We ran DFT (r2SCAN) on tetragonal Zr4RhBi2 in I4/mcm and found that its density of states at the Fermi level is 0.43 per eV per atom.

We ran r2SCAN+rVV10 on orthorhombic Ag3Cl3F in Cmcm and found that its density of states at the Fermi level is 0.36 per eV per atom.